r²SCAN+rVV10 gives Cs2NaAgCl6 (I4/mmm) a volume of the unit cell (20 atoms) of 570.6 Å³. r²SCAN predicts that La3Nb8O24 (C2/m) has a volume of the conventional unit cell (70 atoms) of 981.4 Å³. GGA-PBEsol gives GaVS4 (Cmcm) a conventional cell volume (Z = 4) of 484.9 Å³ and a volume per atom of 20.20 Å³. WC gives NaSc2AgO4 (C2/m) a conventional cell volume (Z = 2) of 191.9 Å³ and a volume per atom of 11.99 Å³. GGA-PBEsol predicts that InGa2N3 (I-4m2) has a volume of the conventional unit cell of 151.9 Å³, a number of atoms in the cell of 12 and a volume per atom of 12.66 Å³. r²SCAN+rVV10 predicts that NiPdTe (Pnma) has a unit cell volume of 196.9 Å³ and a number of atoms in the cell of 12. GGA-PBEsol predicts that PuSb (Fm-3m) has a unit cell volume of 233.3 Å³ and a number of formula units Z of 4. revTPSS predicts that CaMg2Sb2 (C2/m) has a unit cell volume of 284.3 Å³ and a number of formula units Z of 2. r²SCAN+rVV10 gives Pt2In3 (P-3m1) a volume of the unit cell of 99.25 Å³ and a number of formula units Z of 1. r²SCAN gives Li4CaW3O12 (P2/c) a cell volume of 434.0 Å³ and a number of atoms in the cell of 40. PET-OMAD-S (machine-learned potential) predicts that Zr3In2S6 (C2/m) has a volume of the unit cell (Z = 2) of 497.6 Å³ and a volume per atom of 22.62 Å³. r²SCAN predicts that Li9WN5 (I-4) has a unit cell volume of 289.8 Å³ and a number of formula units Z of 2. r²SCAN predicts that BaSr2AgCdS3F3 (P-4m2) has a cell volume V of 458.0 Å³ and a number of atoms in the cell of 22. r²SCAN+rVV10 predicts that Cs3PSe3 (P213) has a cell volume V of 1134 Å³ and a number of formula units Z of 4. r²SCAN predicts that Heusler MnPd2In has a volume of the unit cell of 259.1 Å³ and a number of atoms in the cell of 16. r²SCAN+U+rVV10 predicts that Mg2MnMoO6 (R3) has a cell volume (hexagonal axes) of 318.9 Å³ and a number of atoms in the cell of 30. GGA-PBEsol gives In5ScN6 (Cm) a unit cell volume (24 atoms) of 364.2 Å³ and a volume per atom of 15.18 Å³. r²SCAN gives CdHg4ZnSe3Te3 (Cm) a cell volume of 750.0 Å³ and a number of atoms in the cell of 24. SevenNet-l3i5 (machine-learned potential) predicts that B1 hafnium nitride has a conventional cell volume of 93.40 Å³, a number of formula units Z of 4 and a volume per atom of 11.67 Å³. DFT-LDA predicts that KNa3TiS4 (P-43m) has a conventional cell volume of 265.7 Å³ and a number of formula units Z of 1. GGA-PBE predicts that ZrTiC2 (P4/mmm) has a volume of the conventional unit cell (4 atoms) of 46.92 Å³ and a volume per atom of 11.73 Å³. MACE-MPA-0 (machine-learned potential) gives ZrIn2N3 (Immm) a cell volume (Z = 2) of 158.7 Å³. r²SCAN predicts that NbGe (Fm-3m) has a conventional cell volume (8 atoms) of 144.2 Å³. r²SCAN+rVV10 predicts that CuIn5Te8 (P-42m) has a cell volume V of 477.8 Å³ and a number of formula units Z of 1.